Simulation summary

[WC] Sc2TiN3 (P-3m1): calculated Eg = 0.00 eV